1. LuCu$_{5}$ (space group F-43m, No. 216): DFT (r2SCAN) calculated band gap 0.00 eV
2. thallium(I) oxide (Tl$_{2}$O) (space group R-3m, No. 166): BLYP (remark: it relaxed far from the starting structure) calculated band gap 1.31 eV
3. Mn3VSb2(PO4)6 (space group R3): hybrid DFT (HSE06) calculated band gap 1.72 eV
4. Ti$_{3}$Cu (space group P4/mmm, No. 123): DFT (PBEsol) calculated band gap 0.00 eV
5. CaScCu4 (space group F-43m): DFT (r2SCAN) calculated band gap 0.00 eV
6. Cs2CuI3Br (space group Immm): hybrid DFT (HSE06) calculated band gap 0.00 eV
7. rhombohedral Al4C3 (space group R-3m), +2% uniaxial strain along [11-20]: RS-DDH calculated band gap 1.90 eV; vs observed: unstrained Al4C3 (R-3m): band gap 3.0 eV (approximate value)
8. CsSiB$_{2}$ (space group I4/mmm, No. 139): hybrid DFT (HSE06) calculated band gap 0.70 eV